β-MoSi2 (P6222) by DFT-LDA -> volume of the unit cell (9 atoms) 117.1 Å³
MnCoAl$_{2}$ (P4/mmm, No. 123) by SevenNet-l3i5 (machine-learned potential) -> volume of the unit cell 49.34 Å³, number of atoms in the cell 4, volume per atom 12.34 Å³
HfGe (Pnma, No. 62) by r2SCAN meta-GGA -> volume of the unit cell 290.4 Å³, number of atoms in the cell 16, volume per atom 18.15 Å³
InCrNbO$_{7}$ (P-3, No. 147) by r2SCAN+rVV10 -> volume of the unit cell (20 atoms) 270.8 Å³, volume per atom 13.54 Å³